Computed values

We ran DFT (r2SCAN) on Na4MgC4N4 (No. 107) and found that its volume of the unit cell is 313.3 Å³ and its number of atoms in the cell is 26. When ordered Ga0.5Al0.5N (No. 129) is calculated with rVV10, the volume of the unit cell is 74.44 Å³ and the number of atoms in the cell is 8. We ran optB88-vdW on AlTl4AgSe8 (No. 111) and found that its volume of the unit cell (14 atoms) is 422.2 Å³. When GaHg2AgSe4 (No. 121) is calculated with r2SCAN+rVV10, the volume of the unit cell (16 atoms) is 426.9 Å³. When FrZnI3 (Cmc21) is calculated with DFT (r2SCAN) (remark: doubtful: it relaxed to a cell whose proportions differ from the given one's by over 8%), the volume of the unit cell (Z = 4) is 907.4 Å³. We ran MACE-MPA-0 (machine-learned potential) on Zr3ScC (No. 221) and found that its volume of the unit cell is 98.57 Å³ and its number of atoms in the cell is 5. We ran PET-OMAD-S (machine-learned potential) on CaSrSTe (No. 160) and found that its volume of the unit cell (hexagonal axes) is 344.0 Å³ and its number of atoms in the cell is 12. When ScV5Si5 (C2/m) is calculated with DFT (r2SCAN), the volume of the unit cell is 599.3 Å³ and the number of formula units Z is 4. We ran SCAN on Ga2SrLi2 (No. 139) and found that its volume of the unit cell is 219.7 Å³ and its number of formula units Z is 2. When ZrSnSi2O7 (No. 5) is calculated with DFT (PBEsol), the volume of the unit cell (22 atoms) is 280.8 Å³ and the volume per atom is 12.76 Å³. When Ga2InPAs2 (I-4m2) is calculated with GFN1-xTB (tight binding), the volume of the unit cell is 290.1 Å³, the number of atoms in the cell is 12 and the volume per atom is 24.18 Å³. We ran DFT (r2SCAN) on LaIrIn (P-62m) and found that its volume of the unit cell is 209.4 Å³ and its number of atoms in the cell is 9. When Ba3PbS2O10 (Cm) is calculated with SevenNet-l3i5 (machine-learned potential), the volume of the unit cell (Z = 2) is 582.0 Å³. We ran r2SCAN+rVV10 on Tl4SeClF (No. 11) and found that its volume of the unit cell (14 atoms) is 396.3 Å³ and its volume per atom is 28.31 Å³. When C3H9F6N3O2V2 (No. 17) is calculated with r2SCAN+U+rVV10, the volume of the unit cell (Z = 2) is 491.0 Å³ and the volume per atom is 9.820 Å³. When scheelite CeGeO4 is calculated with r2SCAN+U, the volume of the unit cell is 289.4 Å³, the number of atoms in the cell is 24 and the volume per atom is 12.06 Å³. We ran SevenNet-l3i5 (machine-learned potential) on Mg2AsSbO6 (No. 148) and found that its volume of the unit cell (hexagonal axes, Z = 3) is 366.5 Å³ and its volume per atom is 12.22 Å³. When AgPtTi2 (No. 123) is calculated with MS-PBEl, the volume of the unit cell (Z = 1) is 63.47 Å³. We ran DFT (PBEsol) on PbSnLa4O10 (No. 10) and found that its volume of the unit cell (Z = 1) is 218.2 Å³. When hcp Cd (No. 194) is calculated with DFT (PBE), the volume of the unit cell is 43.09 Å³ and the number of atoms in the cell is 2. When Ni3Co8 (No. 12) is calculated with EAM (force field), the volume of the unit cell is 244.0 Å³, the number of atoms in the cell is 22 and the volume per atom is 11.09 Å³. When ordered CdS0.75Te0.25 (No. 8) is calculated with PET-OMAD-S+D3(BJ) (machine-learned potential), the volume of the unit cell is 416.7 Å³, the number of atoms in the cell is 16 and the volume per atom is 26.04 Å³. When RuTi2Zr (No. 129) is calculated with DFT (r2SCAN), the volume of the unit cell (8 atoms) is 138.8 Å³ and the volume per atom is 17.35 Å³. We ran SevenNet-0 (machine-learned potential) on SnSO5 (No. 62) and found that its volume of the unit cell (28 atoms) is 435.1 Å³ and its volume per atom is 15.54 Å³.